Calculated properties

We ran r²SCAN+rVV10 on Fr2AgCl7 (I4/mmm) and found that its mean Bader charge (Fr) is 0.90 e, its mean Bader charge (Ag) is 0.90 e and its mean Bader charge (Cl) is -0.39 e.
We ran r²SCAN+rVV10 on C13H11N3O2Os (P-1) and found that its mean Bader charge (Os) is 1.34 e, its mean Bader charge (C) is 0.34 e, its mean Bader charge (O) is -1.22 e, its mean Bader charge (N) is -1.31 e and its mean Bader charge (H) is 0.05 e.
We ran r²SCAN+rVV10 on SnAs2Po4 (R-3m) and found that its mean Bader charge (Sn) is 0.46 e, its mean Bader charge (As) is -0.05 e and its mean Bader charge (Po) is -0.09 e.
When ScAgSi (Pnma) is calculated with r²SCAN, the mean Bader charge (Sc) is 1.57 e, the mean Bader charge (Ag) is -0.55 e and the mean Bader charge (Si) is -1.02 e.
When BaHf2F10 (C2/c) is calculated with r²SCAN, the mean Bader charge (Ba) is 1.79 e, the mean Bader charge (Hf) is 2.92 e and the mean Bader charge (F) is -0.76 e.
When CaCu2O4 (Pmna) is calculated with r²SCAN, the mean Bader charge (Ca) is 1.63 e, the mean Bader charge (Cu) is 1.26 e and the mean Bader charge (O) is -1.04 e.
When Ca2Ni2Al (C2/c) is calculated with r²SCAN, the mean Bader charge (Ca) is 1.29 e, the mean Bader charge (Ni) is -1.60 e and the mean Bader charge (Al) is 0.62 e.
When CsRbAu2Se2 (Amm2) is calculated with r²SCAN+rVV10, the mean Bader charge (Cs) is 0.78 e, the mean Bader charge (Rb) is 0.82 e, the mean Bader charge (Au) is -0.17 e and the mean Bader charge (Se) is -0.63 e.
When TiPd8Al2 (Immm) is calculated with r²SCAN, the mean Bader charge (Ti) is 1.58 e, the mean Bader charge (Pd) is -0.68 e and the mean Bader charge (Al) is 1.91 e.
When Lu3RuO7 (Amm2) is calculated with r²SCAN, the mean Bader charge (Lu) is 2.23 e, the mean Bader charge (Ru) is 2.16 e and the mean Bader charge (O) is -1.26 e.
When Ba3Y2WO9 (Immm) is calculated with r²SCAN, the mean Bader charge (Ba) is 1.59 e, the mean Bader charge (Y) is 2.19 e, the mean Bader charge (W) is 3.14 e and the mean Bader charge (O) is -1.37 e.
We ran r²SCAN on ScNiPtZn (F-43m) and found that its mean Bader charge (Sc) is 1.61 e, its mean Bader charge (Ni) is -0.40 e, its mean Bader charge (Pt) is -1.49 e and its mean Bader charge (Zn) is 0.28 e.